Simulation summary

At the HSEsol level, Au<sub>7</sub>In<sub>8</sub>SbSe<sub>16</sub> in Pm, no. 6 shows a calculated band-gap energy of 1.67 eV.